At the rVV10 level, rhombohedral Sc2ZrN2 in R-3m shows a unit cell volume (hexagonal axes, Z = 3) of 220.3 Å³.
At the r2SCAN level, monoclinic Au2CuSn4 in C2/m shows a unit cell volume of 315.4 Å³ and a number of formula units Z of 2.
At the PBEsol level, LiPd5As in P4/mmm shows a unit cell volume of 105.1 Å³ and a number of formula units Z of 1.
At the PBEsol level, hexagonal PdNi5 in P-62m shows a unit cell volume of 67.10 Å³ and a number of atoms in the cell of 6.
At the HISS level, monoclinic Cu2Ga2SeSTe2 in C2 shows a unit cell volume of 378.0 Å³ and a number of formula units Z of 2.
According to HSE06+D3, tetragonal CClSb in I4mm has a unit cell volume (Z = 2) of 250.9 Å³.
At the RPBE level, tetragonal rutile tin dioxide shows a unit cell volume (Z = 2) of 76.68 Å³ and a volume per atom of 12.78 Å³.
At the PBEsol level, rhombohedral BaReF6 in R-3m shows a unit cell volume (hexagonal axes) of 353.6 Å³, a number of formula units Z of 3 and a volume per atom of 14.73 Å³.
According to LDA, cubic W (tungsten) in Im-3m has a unit cell volume of 30.72 Å³ and a number of atoms in the cell of 2.
At the rev-vdW-DF2 level, CaSbS2I in C2/m shows a unit cell volume (Z = 4) of 564.0 Å³ and a volume per atom of 28.20 Å³.
At the LDA level, tetragonal Ca2AsVO6 in I4/m (remark: doubtful) shows a unit cell volume (20 atoms) of 222.4 Å³ and a volume per atom of 11.12 Å³.
According to PBEsol, tetragonal Pb5Se2Te3 in I4/mmm has a unit cell volume of 630.0 Å³ and a number of formula units Z of 2.
At the PET-OMAD-S (machine-learned potential) level, tetragonal HfAgSi2 in P4/nmm shows a unit cell volume of 130.0 Å³ and a number of formula units Z of 2.
According to PBEsol, at 300 K with vibrations, on the crystal relaxed again in that, nickelphosphide (trinickel phosphide) has a unit cell volume (Z = 8) of 341.4 Å³.
At the r2SCAN level, triclinic Zn7Ge(SH)8Cl8 in P1 shows a unit cell volume of 676.5 Å³ and a number of formula units Z of 1.
According to PBEsol, V2Fe in I4/mmm has a unit cell volume of 70.97 Å³, a number of atoms in the cell of 6 and a volume per atom of 11.83 Å³.